DFT results

GaMg<sub>5</sub>Zn [P4/mmm]
functional: r²SCAN
elastic shear modulus: 21.7 GPa
Young's modulus: 55.8 GPa
transverse contraction ratio: 0.29
mass density: 2.90 g/cm^3
bulk modulus: 44.0 GPa
A^U: 0.46